Simulation summary

formula  space group  system  method  result  measured
B2 RhAl  Pm-3m  -  r2SCAN  volume 13 Å^3/atom  -
BeCdSSe  P3m1  -2.25% biaxial strain in the (0001) plane, other dimensions held  GLLB-SC  directionally averaged hole effective mass (harmonic mean) 0.447 m_0  -
ordered GaP<sub>0.5</sub>As<sub>0.5</sub>  I-42d  on the lattice of In2PAs  HSE06  computed band gap 0.2 eV  unstrained GaP0.5As0.5 (alloy, F-43m): band gap 2.05 eV
CsFe<sub>2</sub>Zn<sub>2</sub>As<sub>3</sub>  P4mm  double counting: following, kelvin: 600  PBEsol+DMFT at 600 K, paramagnetic  E<sub>g</sub> (DMFT, paramagnetic) 0.0 eV; max. long-lived local moment m<sub>z</sub> (DMFT, PM phase) 3.2 μ_B; largest instantaneous local magnetic moment along one axis from DMFT 3.33 μ_B  -
BeHgS<sub>2</sub>  P-4m2  -  PET-MAD-S 1.6 (machine-learned potential)  stiffness matrix element C44 40.54 GPa; polycrystalline Poisson's ratio ν (Hill average) 0.310; longitudinal wave velocity of the polycrystalline aggregate 4.526 km s⁻¹; v<sub>t</sub> (polycrystal) 2.376 km s⁻¹; Debye temperature Θ<sub>D</sub> from the average sound velocity 293.9 K  -
HgInF<sub>4</sub>  P-1  -  r2SCAN  volume 18 Å^3/atom  -
rock-salt CaS  -  at 1 GPa  PBEsol  isotropic average of the lattice thermal conductivity tensor at 300 K 31.22 W/mK; lattice thermal conductivity (κ<sub>xx</sub> + κ<sub>yy</sub> + κ<sub>zz</sub>)/3 at 300 K with one isotope per element 33.66 W/mK  -
FrCsTe  Pnma  -  HSE06  computed min. direct gap 2.36 eV  -
Mg<sub>2</sub>AsN<sub>3</sub>  Cc  -  r2SCAN  ΔH<sub>f</sub> -0.6 eV atom⁻¹  -
NaBeBO<sub>3</sub>  P6<sub>3</sub>/m  -  r²SCAN+rVV10  wavenumber of the lowest optical phonon at the Γ point 107 cm-1; highest zone-centre phonon wavenumber with the longitudinal-optical (LO) correction 1450 cm-1  -
MgGeN2  P3m1  +1.6% biaxial strain in the (0001) plane  PBEsol  E(ε) − E(0) 5.614 meV per atom; average in-plane stress (σ<sub>xx</sub> + σ<sub>yy</sub>)/2 (tensile > 0) 4.691 GPa  -
NaBeF<sub>3</sub>  Pnma  -  HSE06  computed band gap 8.8 eV  -